Mg9 Pt2 Sr1 [I41/amd] by DFT-r2SCAN => energy above hull (E_hull) 39 meV/atom, cohesive energy 2.78 eV per atom, total density of states (TDOS) at E_F 0.60 per eV per atom, γ_bare 16.9 mJ/(mol K²), calculated density 4.41 g/cm³, formation energy with SOC -0.395 eV per atom
Fe1 Ni1 Ta4 [P4/mcc] by DFT-r2SCAN => energy above hull (E_hull) 23 meV/atom, cohesive energy 6.99 eV per atom, total density of states (TDOS) at E_F 0.84 per eV per atom, γ_bare 11.82 mJ/(mol K²), calculated density 14.91 g/cm³, formation energy with SOC -0.149 eV per atom